Y3Fe7Co2 in R-3m by r2SCAN meta-GGA -> C11 182 GPa, C12 63.9 GPa, C13 74.4 GPa, C33 221 GPa, C44 61.8 GPa, C14 5.5 GPa
Ca2MoNi3P4 in P-4m2 by r2SCAN meta-GGA -> C11 205 GPa, C12 89.5 GPa, C13 88.1 GPa, C33 212 GPa, C44 71.2 GPa, C66 66.1 GPa
TiTa5W6 in Immm by r2SCAN meta-GGA -> C44 65.8 GPa, C55 77.3 GPa, C66 66.7 GPa
CeScO3 in Pnma by r2SCAN+U -> C11 269 GPa, C12 109 GPa, C13 129 GPa, C22 267 GPa, C23 113 GPa, C33 285 GPa
YTi4N6 in Cmcm by r2SCAN meta-GGA -> C44 141 GPa, C55 161 GPa, C66 182 GPa
C28H32N6 in P-1 by r2SCAN+rVV10 -> C11 30.2 GPa, C12 3.0 GPa, C13 2.8 GPa, C22 20.6 GPa, C23 9.4 GPa, C33 20.3 GPa
FeRu3O6 in Cmmm by r2SCAN+U -> C11 287 GPa, C12 170 GPa, C13 141 GPa, C22 402 GPa, C23 209 GPa, C33 234 GPa
CoVO3 in P-1 by r2SCAN+U -> C24 11.6 GPa, C25 5.4 GPa, C26 1.1 GPa, C34 8.6 GPa, C35 9.2 GPa, C36 -2.1 GPa
TiNiRhPt in Pmmm by r2SCAN meta-GGA -> C11 356 GPa, C12 184 GPa, C13 177 GPa, C22 358 GPa, C23 171 GPa, C33 368 GPa
NaCl-type PrBi by r2SCAN+rVV10 -> C11 141 GPa, C12 13.6 GPa, C44 20.9 GPa
YPd4Cu2Ga in R-3m by r2SCAN meta-GGA (remark: elastically unstable) -> C11 192 GPa, C12 135 GPa, C13 103 GPa, C33 150 GPa, C44 7.0 GPa, C14 -31.5 GPa
C4H7O2N in P2_1 by r2SCAN+rVV10 -> C44 3.0 GPa, C55 12.4 GPa, C66 4.3 GPa, C15 1.9 GPa, C25 -3.6 GPa, C35 13.9 GPa
Zr5Pb3Ge in P6_3/mcm by r2SCAN meta-GGA -> C11 209 GPa, C12 72.1 GPa, C13 56.0 GPa, C33 198 GPa, C44 68.1 GPa
EuIrGe3 in I4mm by r2SCAN meta-GGA -> C11 176 GPa, C12 51.6 GPa, C13 72.2 GPa, C33 175 GPa, C44 43.1 GPa, C66 45.4 GPa
SrGa2O4 in P2_1/c by r2SCAN meta-GGA -> C46 -2.0 GPa
CaFe2F10 in Pc by r2SCAN+U and HSE06 -> C46 3.9 GPa
MnSc2SnO6 in R3 by r2SCAN+U -> C15 1.1 GPa
Zr5Fe2Pd in I4/mcm by r2SCAN meta-GGA -> C11 153 GPa, C12 81.6 GPa, C13 94.7 GPa, C33 143 GPa, C44 24.6 GPa, C66 26.1 GPa
La5Y11O24 in P1 by r2SCAN meta-GGA -> C45 9.1 GPa, C46 -0.6 GPa, C56 -0.1 GPa
GeTaS3 in Pnma by r2SCAN+rVV10 -> C44 11.9 GPa, C55 16.0 GPa, C66 11.0 GPa
Y8Se3S4 in C2/m by r2SCAN meta-GGA -> C44 26.9 GPa, C55 25.7 GPa, C66 26.1 GPa, C15 1.8 GPa, C25 0.4 GPa, C35 1.9 GPa
monazite SmPO4 by r2SCAN meta-GGA -> C11 272 GPa, C12 74.0 GPa, C13 84.3 GPa, C22 246 GPa, C23 82.9 GPa, C33 205 GPa
ScMgAgIn in F-43m by r2SCAN meta-GGA -> C11 88.9 GPa, C12 63.3 GPa, C44 55.0 GPa
K3OI in Pm-3m by r2SCAN+rVV10 -> C11 50.2 GPa, C12 10.4 GPa, C44 13.6 GPa
Y2AuGa3 in Cm by r2SCAN meta-GGA -> C44 61.3 GPa, C55 40.3 GPa, C66 63.2 GPa, C15 9.0 GPa, C25 13.4 GPa, C35 11.9 GPa
Ca2AlCrO5 in Ima2 by r2SCAN+U and HSE06 -> C11 251 GPa, C12 109 GPa, C13 73.3 GPa, C22 276 GPa, C23 96.9 GPa, C33 261 GPa
Ba2PdSi in R3m by r2SCAN+rVV10 -> C11 47.5 GPa, C12 22.5 GPa, C13 3.4 GPa, C33 26.3 GPa, C44 1.4 GPa, C14 0.7 GPa
MgVSi2O6 in C2/c by r2SCAN+U -> C46 -12.1 GPa
Zr7O8N4 in P1 by r2SCAN meta-GGA -> C24 -12.2 GPa, C25 -9.4 GPa, C26 28.1 GPa, C34 17.3 GPa, C35 -7.6 GPa, C36 -16.5 GPa
AgAu2Sn4 in C2/m by r2SCAN meta-GGA -> C46 13.7 GPa
K2ZnP4O12 in Cc by r2SCAN meta-GGA -> C44 25.0 GPa, C55 26.9 GPa, C66 22.3 GPa, C15 -3.9 GPa, C25 7.4 GPa, C35 -5.0 GPa
Cr2N in P2/c by r2SCAN meta-GGA -> C44 148 GPa, C55 66.1 GPa, C66 118 GPa, C15 -11.9 GPa, C25 -23.7 GPa, C35 11.8 GPa